Calculated properties

Calculations on GaAl in P-1 with DFT (r2SCAN) yield a worst-axis ρ0λ of 6.25 ×10⁻¹⁶ Ω m².